Computed values

uranyl metaborate (UB2O6) in C2/c | r2SCAN+rVV10 | isochoric heat capacity (50 K): 28.8 J/(mol K) | isochoric heat capacity (100 K): 65.7 J/(mol K) | isochoric heat capacity (200 K): 109.8 J/(mol K) | isochoric heat capacity (298 K): 138.6 J/(mol K) | isochoric heat capacity (600 K): 185.4 J/(mol K) | isochoric heat capacity (1000 K): 207.9 J/(mol K)